According to r2SCAN meta-GGA, V₇Co in Pm-3, No. 200 has a ρ of 6.689 g/cc, an average distance from each atom to its closest neighbor of 2.389 Å, a lattice parameter along the a axis of 4.690 Å and an average first-shell bond length around the V site of 2.713 Å. According to r2SCAN meta-GGA, NaCu₂CaYS₄ in P-42m, No. 111 has a ρ of 3.184 g/cc, an average distance from each atom to its closest neighbor of 2.539 Å, a lattice parameter along the a axis of 5.877 Å, a c-axis lattice parameter of 6.150 Å, a mean interatomic distance between sodium and its 4 nearest neighbouring atoms of 2.801 Å and a mean interatomic distance between copper and its 4 nearest neighbouring atoms of 2.477 Å. According to r²SCAN+rVV10, melt-quenched amorphous titanium tungsten zirconium oxide (W/(Ti+W+Zr) = 0.08, Zr/(Ti+W+Zr) = 0.07) (remark: a learned potential made the glass) has a mass density of 4.377 g/cc, a Young's modulus of 112 GPa, an average cation coordination number of 5.62, a mean nearest-neighbour bond distance of 1.942 Å and a formation energy per atom (E_form) of -3.20 eV per atom. According to r2SCAN meta-GGA, Gd2S3-type Sc₂O₃ (spin-paired calculation) has a ρ of 4.43 g/cc and an atomization energy per atom of 7.01 eV per atom. Measurements on Sc2O3 (Ia-3) find a cohesive energy of 7.07 eV per atom (heats of formation). Measurements on Sc2O3 (body-centred cubic, Ia-3) find a density of 3.864 g/cm³. At the r2SCAN meta-GGA level, TiMoC2 in C2/m shows a ρ of 6.83 g/cc, an energy above the lowest-energy combination of other phases of 125 meV/atom, an atomization energy per atom of 6.89 eV per atom and an electronic DOS g(E_F) of 0.33 per eV per atom. At the r2SCAN meta-GGA level, Ti₂Nb₂CN₃ in R-3m, No. 166 shows a ρ of 6.77 g/cc, an energy above the lowest-energy combination of other phases of 57 meV/atom, an atomization energy per atom of 6.94 eV per atom and an electronic DOS g(E_F) of 0.39 per eV per atom. According to r2SCAN meta-GGA, Sr2Pt4Si2AsP in I-4m2 has a ρ of 9.86 g/cc, an atomization energy per atom of 5.09 eV per atom and an electronic DOS g(E_F) of 0.457 per eV per atom. According to r2SCAN meta-GGA, SrHfN₂ in P4/nmm, No. 129 has a ρ of 7.33 g/cc and an energy above the lowest-energy combination of other phases of -93 meV/atom. According to r2SCAN meta-GGA, Zr₅Al₃ in I4/mcm, No. 140 has a ρ of 5.38 g/cc, an energy above the lowest-energy combination of other phases of 23 meV/atom, an atomization energy per atom of 5.33 eV per atom and an electronic DOS g(E_F) of 0.64 per eV per atom. Experiment gives Zr5Al3 (phase not stated) a density of 5.392 g/cm³ (X-ray density). At the r²SCAN+rVV10 level, melt-quenched amorphous aluminum silicon strontium oxide (Si/(Al+Si+Sr) = 0.17, Sr/(Al+Si+Sr) = 0.05) (remark: a learned potential made the glass) shows a mass density of 3.071 g/cc, a Young's modulus of 129.939 GPa, an average cation coordination number of 4.584, a mean nearest-neighbour bond distance of 1.845 Å and a formation energy per atom (E_form) of -3.182 eV per atom. At the r²SCAN+rVV10 level, ZnGaAsO in Pca2₁, No. 29 (spin-paired calculation) shows a ρ of 5.22 g/cc, an atomization energy per atom of 3.59 eV per atom and an electronic DOS g(E_F) of 0.01 per eV per atom. At the r2SCAN meta-GGA level, ZrPt2Sn in P42/mmc shows a ρ of 13.21 g/cc, an average distance from each atom to its closest neighbor of 2.845 Å, a lattice parameter along the a axis of 6.797 Å, a c-axis lattice parameter of 6.528 Å and an average first-shell bond length around the Sn site of 3.074 Å. According to r2SCAN meta-GGA, layered α-LiAlO₂ has a ρ of 3.42 g/cc, an energy above the lowest-energy combination of other phases of -82 meV/atom and an atomization energy per atom of 5.68 eV per atom. Measurements on it find a density of 3.401 g/cm³ (α). At the r²SCAN+D3(BJ) level, ordered NbS₀.₇₅Se₁.₂₅ in P3m1, No. 156 shows a ρ of 5.609 g/cc, an average distance from each atom to its closest neighbor of 2.534 Å, a lattice parameter along the a axis of 3.413 Å, a c-axis lattice parameter of 25.33 Å and an average distance from the Nb site to its 6 nearest neighbors of 2.551 Å. According to r²SCAN+D4, Bi₂ZnTiO₆ in P1, No. 1 has a ρ of 6.90 g/cc. At the r2SCAN meta-GGA level, YNi2Au3 in P-3m1 shows a ρ of 13.15 g/cc, an energy above the lowest-energy combination of other phases of 195 meV/atom, an atomization energy per atom of 4.26 eV per atom and an electronic DOS g(E_F) of 0.62 per eV per atom. According to r2SCAN meta-GGA, Ag₂ZnIn₂S₅ in C222₁, No. 20 has a ρ of 4.75 g/cc, an energy above the lowest-energy combination of other phases of 14 meV/atom and an atomization energy per atom of 3.31 eV per atom.